r2SCAN+rVV10 gives Rb$_2$PtI$_4$ (P4/mmm) a unit cell volume (7 atoms) of 307.1 Å³.
PBEsol gives Ru$_2$RhNi (P3m1) a unit cell volume (4 atoms) of 51.12 Å³.
r2SCAN+rVV10 predicts that BaGe3Se6 (P1) has a unit cell volume (10 atoms) of 279.1 Å³.
BLYP predicts that NaPbI$_3$ (Pm-3m) has a unit cell volume of 275.0 Å³ and a number of atoms in the cell of 5.
HSE06 predicts that Ca$_2$CdSeO$_6$ (R-3) has a unit cell volume (hexagonal axes) of 360.0 Å³ and a number of atoms in the cell of 30.
r2SCAN gives LiRhSe$_2$ (R-3m) a unit cell volume (hexagonal axes) of 220.9 Å³ and a number of formula units Z of 3.
PET-OMAD-S+D3(BJ) (machine-learned potential) predicts that SrCaTe$_2$ (P4/mmm) has a unit cell volume of 128.2 Å³ and a number of atoms in the cell of 4.
r2SCAN gives Ca3MoO6 (R-3) a unit cell volume (hexagonal axes) of 826.2 Å³ and a number of atoms in the cell of 60.